When B8 BeTe is calculated with r2SCAN meta-GGA, the plasma frequency is 2.47 eV, the rms Fermi velocity is 6.14 ×10⁵ m/s, the resistivity times mean free path is 54.3 ×10⁻¹⁶ Ω m², the lowest plasma frequency is 2.13 eV, the highest plasma frequency is 3.04 eV and the resistivity times mean free path along best axis is 38.4 ×10⁻¹⁶ Ω m².
We ran r2SCAN meta-GGA on Ba2PdAu3Sn4 (P-4m2) and found that its plasma frequency is 4.55 eV, its rms Fermi velocity is 6.62 ×10⁵ m/s, its resistivity times mean free path is 16.6 ×10⁻¹⁶ Ω m², its lowest plasma frequency is 3.26 eV, its highest plasma frequency is 5.08 eV and its resistivity times mean free path along best axis is 13.1 ×10⁻¹⁶ Ω m².